Simulation summary

We ran r2SCAN on amorphous Ni50Mo32W18 (remark: a learned potential made the glass; some cells are partly ordered) and found that its vibrational entropy at 300 K is 3.94 k_B per atom and its E_ZPE is 32.6 meV per atom. We ran r2SCAN+rVV10 on amorphous (Al2O3)0.702(MgO)0.246(Ta2O5)0.053 (remark: a learned potential made the glass) and found that its vibrational entropy at 300 K is 1.68 k_B per atom and its E_ZPE is 87.8 meV per atom. We ran r2SCAN+rVV10 on amorphous (TiO2)0.773(Nb2O5)0.147(La2O3)0.08 (remark: a learned potential made the glass) and found that its vibrational entropy at 300 K is 2.25 k_B per atom and its E_ZPE is 71.6 meV per atom. When amorphous Zn38Ga37In25 oxide is calculated with r2SCAN+rVV10 (remark: a learned potential made the glass), the vibrational entropy at 300 K is 2.63 k_B per atom and the E_ZPE is 63.2 meV per atom. We ran r2SCAN on amorphous Ti60Ta20Zr20 (remark: a learned potential made the glass; some cells are partly ordered) and found that its vibrational entropy at 300 K is 4.31 k_B per atom and its E_ZPE is 29.1 meV per atom. When amorphous Si17B74O9 (2.063 g/cm3) is calculated with r2SCAN+rVV10 (remark: a learned potential made the glass), the vibrational entropy at 300 K is 1.36 k_B per atom and the E_ZPE is 104 meV per atom. When amorphous (SiO2)0.851(Al2O3)0.149 is calculated with r2SCAN+rVV10 (remark: a learned potential made the glass; the cells have voids), the vibrational entropy at 300 K is 1.71 k_B per atom and the E_ZPE is 101 meV per atom. We ran r2SCAN+rVV10 on amorphous (Ta2O5)0.496(Y2O3)0.185(SiO2)0.319 (remark: a learned potential made the glass) and found that its vibrational entropy at 300 K is 2.39 k_B per atom and its E_ZPE is 75.5 meV per atom. When amorphous Si72H23N5 at 2.150 g/cm³ is calculated with r2SCAN+rVV10 (remark: a learned potential made the glass), the vibrational entropy at 300 K is 2.00 k_B per atom and the E_ZPE is 98.4 meV per atom. We ran r2SCAN on amorphous Zr50Ti31Al19 (remark: a learned potential made the glass) and found that its vibrational entropy at 300 K is 4.07 k_B per atom and its E_ZPE is 31.9 meV per atom. When amorphous Hf0.5Al0.25La0.25O1.476N0.182 is calculated with r2SCAN+rVV10 (remark: a learned potential made the glass), the vibrational entropy at 300 K is 2.45 k_B per atom and the E_ZPE is 68.4 meV per atom. We ran r2SCAN+rVV10 on amorphous Sb31Se56S13 (remark: a learned potential made the glass) and found that its vibrational entropy at 300 K is 5.20 k_B per atom and its E_ZPE is 24.2 meV per atom. When amorphous (MgO)0.5(ZrO2)0.5 is calculated with r2SCAN+rVV10 (remark: a learned potential made the glass), the vibrational entropy at 300 K is 2.12 k_B per atom and the E_ZPE is 69.9 meV per atom. When amorphous Ge40Se26S34 is calculated with r2SCAN+rVV10 (remark: a learned potential made the glass), the vibrational entropy at 300 K is 4.25 k_B per atom and the E_ZPE is 34.3 meV per atom. We ran r2SCAN+rVV10 on amorphous Ge34As26Se31Te9 (remark: a learned potential made the glass) and found that its vibrational entropy at 300 K is 4.80 k_B per atom and its E_ZPE is 26.9 meV per atom. We ran r2SCAN+rVV10 on amorphous (Al2O3)0.276(SiO2)0.507(La2O3)0.216 (remark: a learned potential made the glass) and found that its vibrational entropy at 300 K is 2.06 k_B per atom and its E_ZPE is 85.1 meV per atom. When amorphous Fe55Co24Ta5B16 is calculated with r2SCAN (remark: a learned potential made the glass), the vibrational entropy at 300 K is 3.16 k_B per atom and the E_ZPE is 45.9 meV per atom. When amorphous (In2O3)0.449(SnO2)0.551 is calculated with r2SCAN+rVV10 (remark: a learned potential made the glass), the vibrational entropy at 300 K is 2.56 k_B per atom and the E_ZPE is 63.6 meV per atom. When amorphous In11Sn7Te30Se52 is calculated with r2SCAN+rVV10 (remark: a learned potential made the glass), the vibrational entropy at 300 K is 5.52 k_B per atom and the E_ZPE is 21.1 meV per atom. We ran r2SCAN+rVV10 on amorphous (Al2O3)0.495(B2O3)0.374(SiO2)0.131 (remark: a learned potential made the glass) and found that its vibrational entropy at 300 K is 1.54 k_B per atom and its E_ZPE is 108 meV per atom. When amorphous Si15Ge6Se54Te25 is calculated with r2SCAN+rVV10 (remark: a learned potential made the glass), the vibrational entropy at 300 K is 4.96 k_B per atom and the E_ZPE is 30.0 meV per atom. When amorphous Mg40B21Ti21Zr18 is calculated with r2SCAN (remark: a learned potential made the glass; the alloy has partly unmixed), the vibrational entropy at 300 K is 3.22 k_B per atom and the E_ZPE is 47.5 meV per atom. When amorphous (In2O3)0.835(ZnO)0.165 is calculated with r2SCAN+rVV10 (remark: a learned potential made the glass), the vibrational entropy at 300 K is 2.71 k_B per atom and the E_ZPE is 59.3 meV per atom. When amorphous As14Te86 is calculated with r2SCAN+rVV10 (remark: a learned potential made the glass), the vibrational entropy at 300 K is 6.10 k_B per atom and the E_ZPE is 17.3 meV per atom.